DFT results

Within r2SCAN+rVV10, Mo3Te2S4 (space group P3m1) is found to have a 3p orbital population per S atom (occupied states) of 4.3 and an occupied S 3p band center relative to the Fermi level of -4.50 eV. Within r2SCAN+U, CaVO3 (space group P-1) is found to have a 3d orbital population per V atom (occupied states) of 2.9, a centre of gravity of the occupied V 3d states with respect to the top of the valence band of -3.51 eV, a 2p orbital population per O atom (occupied states) of 5.1 and a centre of gravity of the occupied O 2p states with respect to the top of the valence band of -3.64 eV.